First-principles data

compound & case & functional & migration barrier in all three directions [eV] \\
\hline
tetragonal perovskite BaTiO$_3$ & O vacancy migration, ion charge: -2, path: the easiest that leads in all three directions & r2SCAN on a learned potential's paths & 0.74 \\